{"formula": "CoPdPt4", "sg": "P4/mmm", "xc": "r²SCAN", "K_0 [GPa]": 242}
{"formula": "KCu2VSe4", "sg": "Ama2", "xc": "r²SCAN", "K_0 [GPa]": 24}
{"formula": "BaPdZnIn", "sg": "R3m", "xc": "PET-OMAD-S (machine-learned potential)", "K_0 [GPa]": 47}
{"formula": "Ca5(PO4)3F", "sg": "P63/m", "xc": "PET-MAD, Reuss's bound at 300 K, on a structure that the potential relaxed and DFT didn't", "K_0 [GPa]": 87, "observed": "bulk modulus = 94 GPa (fluorapatite, mineral, ultrasonic)"}